First-principles data

compound	space group	system	method	remark	surface electron affinity χ [eV]
(100)-oriented Ba3As4 surface	Fdd2, No. 43	As termination above As and 3 Ba, from the bulk band edges	r2SCAN+rVV10	-	2.57
(11-20)-oriented LiBa2CuP2 surface	P-6m2, No. 187	10.7 Å film	HLE16	-	2.17
(100)-oriented C5H10CuO6 surface	P21, No. 4	H (out of CuH2) termination above O (out of CO), H (out of HO), O (out of HO), HO, C (out of CO), O, H, CuH (out of CuH2) and H, from the bulk band edges	r2SCAN+rVV10	-	4.13
(10-11)-oriented InAlO3 surface	P63/mmc, No. 194	half a plane of In termination above 2 O, from the bulk band edges	DFT (r2SCAN)	-	2.78
C2N2H5Cl	Cmc21	sheet, 3 layers	rev-vdW-DF2	doubtful	4.28
SrHfO3	Pnma	(010) surface, ending in O over Hf, from the bulk band edges	DFT (r2SCAN)	-	1.29
(10-10)-oriented Ga5AlN3As3 surface	P31m, No. 157	10.7 Å film	r2SCAN+SOC	-	4.32
(112)-oriented ordered Mg0.5Cd0.5Te surface	P-4m2, No. 115	MgCdTe2 termination above MgCdTe2, from the bulk band edges	hybrid DFT (HSE06)	-	3.69
(001)-oriented Ag2InAlTe4 surface	I-4, No. 82	half a plane of AgIn termination above 2 Te, from the bulk band edges	hybrid DFT (HSE06)	-	4.38
(110)-oriented K2LiGaAs2 surface	Cmce, No. 64	4.8 Å film	hybrid DFT (HSE06)	-	1.83
(001)-oriented C4H6DyFO6 surface	C2/m, No. 12	half a plane of F termination above 2 H, from the bulk band edges	hybrid DFT (HSE06)	4f levels left out	2.13
(121)-oriented YAlS3 surface	Pnma, No. 62	S (out of 3 S) termination above 2 S (out of 3 S) and S, from the bulk band edges	hybrid DFT (HSE06)	-	3.38
(011)-oriented MnFe(BO3)2 surface	P-1, No. 2	2 O termination above MnFeB2O2, from the bulk band edges	r2SCAN+U	-	6.34
(110)-oriented SrYAgSSe2 surface	Cmcm, No. 63	3.9 Å film	DFT (r2SCAN)	-	3.36
(110)-oriented CaNb2O4 surface	Pbcm, No. 57	2 Nb termination above 4 O and Ca, from the bulk band edges	DFT (r2SCAN)	-	2.15
(101)-oriented TlAgS surface	Pnma, No. 62	Ag termination above Tl2S, from the bulk band edges	DFT (r2SCAN)	-	3.61